Computed values

1. FeNi3 intermetallic (No. 139): r2SCAN net moment m per formula unit 5.1 μB
2. NiCo2Ir2ZnGa2 (P4mm): HISS (remark: another spin order may be lower) net moment m per formula unit 3.82 μB
3. CrNi5 intermetallic (No. 65): PBEsol net moment m per formula unit 1.34 μB
4. MnCoCuAl intermetallic (No. 216): OFR2 (remark: another spin order may be lower) net moment m per formula unit 4.41 μB
5. CrWO3 (chromium tungsten oxide) (No. 167): LDA (remark: another spin order may be lower) net moment m per formula unit 4.24 μB
6. Gd3GaO6 (gadolinium gallium oxide) (No. 8): PBEsol (remark: another spin order may be lower) net moment m per formula unit 21.0 μB
7. Ga5P3Se3 (Pmm2): r2SCAN+rVV10 net moment m per formula unit 0.00 μB
8. TaB (tantalum boride) (No. 63): PBEsol net moment m per formula unit 0.00 μB
9. Cd12Zn3PdTe16 (cadmium zinc palladium telluride) (No. 121): r2SCAN+rVV10 net moment m per formula unit 0.00 μB
10. Li3Fe2Si2O8 (Pc): PBE+U (remark: another spin order may be lower) net moment m per formula unit 1.01 μB
11. LaMn2Si2 (I4/mmm): MS2 (remark: other calculations of this phase find no net moment) net moment m per formula unit 4.00 μB
12. Mn3Be3C (manganese beryllium carbide) (No. 227): r2SCAN net moment m per formula unit 4.61 μB
13. Cs3V2Cl9 (P63/mmc): r2SCAN+U (remark: the magnetic order is undecided) net moment m per formula unit 0.00 μB
14. Be4SiN4 (No. 199): r2SCAN net moment m per formula unit 0.00 μB
15. Fe3CoB4 (iron cobalt boride) (No. 44): PBE (remark: another spin order may be lower) net moment m per formula unit 4.12 μB
16. Bi3InO7 (bismuth indium oxide) (No. 20): r2SCAN net moment m per formula unit 0.00 μB
17. PbFCl-type GdOCl: MS1 (remark: other calculations of this phase find no net moment) net moment m per formula unit 7.00 μB
18. Ca6InSi2 (calcium indium silicide) (No. 71): r2SCAN net moment m per formula unit 1.52 μB
19. ScAl3C3 (scandium aluminum carbide) (No. 160): r2SCAN net moment m per formula unit 0.00 μB
20. Zn2Pt3O8 (P2/m): r2SCAN net moment m per formula unit 0.00 μB
21. Sr3FeN3 (strontium iron nitride) (No. 176): r2SCAN net moment m per formula unit 0.00 μB
22. Ti5Ge3O16 (P-4m2): r2SCAN+U net moment m per formula unit 0.00 μB
23. 1T-CrTe2: vdW-DF3-opt2 net moment m per formula unit 2.44 μB
24. ScFeAl intermetallic (No. 74): r2SCAN net moment m per formula unit 1.64 μB